Computed values

a search for surface states (r2SCAN+rVV10) predicts that orthorhombic MgGeN2 (Pna21) (remark: may differ on a face or cut of like energy) has a calculated total extent of surface states into the band gap of 0.59 eV, a calculated energy by which filled surface states extend into the bandgap of 0.26 eV and a calculated intrusion of empty surface bands into the bulk gap of 0.33 eV.